DFT results

Crystal, Symmetry, Theory, Result
YTa2Rh3, P4/mmm, HSEsol, unit cell volume (Z = 1) 103.1 Å³
ilmenite-type ZnSnO3, -, DFT (PBEsol), "unit cell volume (hexagonal axes, 30 atoms) 343.6 Å³"
NaMgSb, P4/nmm, DFT (r2SCAN), unit cell volume 163.7 Å³; number of atoms in the cell 6; volume per atom 27.29 Å³
rock-salt BaS, -, RPBE, unit cell volume 276.2 Å³; number of atoms in the cell 8
SrGaAlS4, P4/nbm, PET-MAD-S 1.6 (machine-learned potential), unit cell volume (Z = 2) 333.8 Å³; volume per atom 23.85 Å³
monoclinic BaMo2O6(SeO3), "P2_1, no. 4", DFT (r2SCAN), unit cell volume (26 atoms) 371.0 Å³
BaPd2Si, R-3m, DFT (r2SCAN), unit cell volume (hexagonal axes) 271.7 Å³; number of formula units Z 3
triclinic lithium copper manganese oxide LiCuMn3O12, "P1, no. 1", DFT (PBE), unit cell volume (17 atoms) 300.6 Å³